According to GW (G₀W₀@PBEsol), ScGaN2 (R-3m) has a calculated band-gap energy of 2.64 eV.